Simulation summary

DFT (r2SCAN) predicts that Hf3CrN4 in P4/mmm has a cell volume V of 88.64 Å³, a number of formula units Z of 1 and a volume per atom of 11.08 Å³.